First-principles data

We ran DFT (r2SCAN) on Ge47S30Te23 glass (remark: a learned potential made the glass) and found that its static dielectric constant is 24.1. When TiRhNi2 in I4/mmm (at 4.5 GPa) is calculated with DFT (r2SCAN) (remark: without LO-TO splitting), the top optical phonon is 273 cm-1. When Co diffusing interstitially in zinc-blende BAs (+1 charge state, unpaired electrons: 2) is calculated with RPA+ on r2SCAN's orbitals (remark: this method missed its lab check), the migration barrier (in all three dimensions) is 1.89 eV. When CrCu2Tl3F9 in C2/m is calculated with r2SCAN+U, the magnetisation is 0.21 T and the spin polarisation at Fermi level is -100 %. We ran DFT (r2SCAN) on NpB2 in P6/mmm and found that its absorption of a small sphere in water (400 to 700 nm) is 14 μm²/μm³ and its absorption of a small sphere in water (700 to 1350 nm) is 4.4 μm²/μm³. When HfPtSr2O6 in Fm-3m is calculated with DFT (r2SCAN), the distance to the next valence band is 0.00 eV. We ran r2SCAN shifted to the HSE06 gap + SOC on beta-TeI and found that its calculated onset above band gap is 0.23 eV, its onset of direct absorption at 10 per μm is 1.71 eV, its direct absorption at 589 nm is 22 per μm and its efficiency of an ideal solar cell 0.5 μm thick by direct absorption is 26.2 %. When Sr2RhO4 in I4/mmm is calculated with DFT (r2SCAN), the hydrostatic bulk modulus is 140 GPa. When TiGeSi in C2/c is calculated with linear response in r2SCAN, the electron-phonon coupling λ is 0.32. We ran DFT (r2SCAN) on Zn2HfLa in P4/mmm and found that its states at Fermi level with spin-orbit coupling is 0.70 per eV per atom and its cohesive energy with spin-orbit coupling is 3.43 eV/atom. We ran HSE06 + SOC on ScAgSrSe3 in P2_1/m and found that its undoped conductivity over relaxation time (best conducting, 900 K) is 0.0017 ×10¹⁸ per Ω m s, its undoped conductivity over relaxation time (second, 900 K) is 0.00093 ×10¹⁸ per Ω m s and its undoped conductivity over relaxation time (third, 900 K) is 0.00018 ×10¹⁸ per Ω m s. We ran DFT (r2SCAN) on parakeldyshite (ZrNa2Si2O7) and found that its elastic constant (C11) is 150 GPa, its elastic constant (C12) is 50.6 GPa, its elastic constant (C13) is 22.4 GPa, its elastic constant (C22) is 129 GPa, its elastic constant (C23) is 40.7 GPa and its elastic constant (C33) is 156 GPa. When NaLiBa2H6 in Fm-3m is calculated with DFT (r2SCAN), the mean Bader basin volume (Na) is 8.1 Å³, the mean Bader basin volume (Li) is 3.4 Å³, the mean Bader basin volume (Ba) is 26.9 Å³ and the mean Bader basin volume (H) is 12.3 Å³. We ran DFT (r2SCAN) on Mn2CoNi2Si in C2/m and found that its largest atomic moment is 3.85 μB, its magnetisation is 0.00 T, its size of the spin polarisation at Fermi level is 0.00 % and its lead of parallel spins over the best other order is -11 meV per magnetic atom. When SnZnHf4C2 in P-6m2 is calculated with DFT (r2SCAN), the mean Bader basin volume (Hf) is 13.9 Å³, the mean Bader basin volume (Zn) is 23.6 Å³, the mean Bader basin volume (Sn) is 27.1 Å³ and the mean Bader basin volume (C) is 14.0 Å³. When La4RhSe3 in Cmmm is calculated with r2SCAN+rVV10, the states at the Fermi level per eV per atom of its element (La 5d) is 1.00, the states at the Fermi level per eV per atom of its element (La 4f) is 0.10, the states at the Fermi level per eV per atom of its element (Rh 4d) is 0.29 and the states at the Fermi level per eV per atom of its element (Se 4p) is 0.063. When Sn3Li8Na4Sb in R3m is calculated with DFT (r2SCAN), the density is 3.13 g/cm³, the energy above competing phases is 31 meV/atom, the cohesive energy is 2.25 eV/atom and the states at Fermi level is 0.15 per eV per atom. When Zn2RuY in P2_1/m is calculated with DFT (r2SCAN), the width of hyperbolic range is 0.00 eV and the mean interband ε2 from 800 to 2500 nm is 48. We ran hybrid DFT (HSE06) on ScGe2BiTe5 in P3m1 (-3% biaxial strain in the (0001) plane) and found that its calculated band gap is 0.66 eV. We ran DFT (r2SCAN) on In2Ba6O in P2_1/c and found that its states at the Fermi level per eV per atom of its element (Ba 5d) is 0.54, its states at the Fermi level per eV per atom of its element (In 5s) is 0.020, its states at the Fermi level per eV per atom of its element (In 5p) is 1.65 and its states at the Fermi level per eV per atom of its element (O 2p) is 0.025. When Sc2WIr5B2 in P4/mbm is calculated with DFT (r2SCAN), the calculated band gap is 0.00 eV. We ran DFT (r2SCAN) on NiGe3P4 in I-42m and found that its electrons per atom (filled shells, Ni 3d) is 8.9, its band centre from the Fermi level (filled shells, Ni 3d) is -2.49 eV, its electrons per atom (filled shells, Ge 4s) is 1.4, its band centre from the Fermi level (filled shells, Ge 4s) is -10.36 eV, its electrons per atom (filled shells, Ge 4p) is 2.4 and its electrons per atom (filled shells, P 3p) is 3.6. We ran HSE12 on Sr2In in P-62m (remark: doubtful) and found that its density of states within about 0.2 eV of the Fermi level is 0.458 states/eV per atom. We ran r2SCAN+U on Mn2HfTaO8 in Cmmm and found that its electrons per atom (filled shells, O 2p) is 4.9 and its band centre from the Fermi level (filled shells, O 2p) is -4.00 eV. When W2Ca3P6 in I4/mmm is calculated with DFT-PBEsol, the lowest optical phonon at the zone centre (negative if imaginary) is -169.7 cm⁻¹. We ran r2SCAN+U on CoSb3P6O24 in P1 and found that its electrons per atom (filled shells, Co 3d) is 6.7, its band centre from the valence band top (filled shells, Co 3d) is -4.57 eV, its electrons per atom (filled shells, Sb 5s) is 0.7, its band centre from the valence band top (filled shells, Sb 5s) is -10.41 eV, its electrons per atom (filled shells, Sb 5p) is 1.1 and its band centre from the valence band top (filled shells, Sb 5p) is -7.05 eV. When NbTa2O6 in P4_2/mnm is calculated with DFT (r2SCAN), the bulk over shear modulus is 2.21, the longitudinal sound speed is 6.80 km/s, the transverse sound speed is 3.61 km/s, the mean sound speed is 4.04 km/s, the Debye temperature is 527 K and the minimum lattice thermal conductivity is 1.5 W/(m K). When Cu4La3Ge4 in Immm is calculated with DFT (r2SCAN), the energy of formation is -0.63 eV/atom. When C14H28Eu2N4O24 in P-1 is calculated with r2SCAN+rVV10, the volume is 9.3 Å³/atom. We ran r2SCAN+rVV10 on the (112) surface plane of famatinite (Cu3SbS4) and found that its surface energy is 0.48 J/m2. We ran DFT (r2SCAN) on InZn3N3 in Cmc2_1 and found that its density is 6.22 g/cm³, its energy above competing phases is 11 meV/atom and its cohesive energy is 3.06 eV/atom. We ran PBEsol+D3 on HgCaAs in C2/m and found that its volume is 23.6 Å³/atom.